DFT results

With r2SCAN+rVV10, we obtain for V2Mo3O12 (space group P21/c) a unit cell volume (68 atoms) of 1078 Å³ and a volume per atom of 15.85 Å³.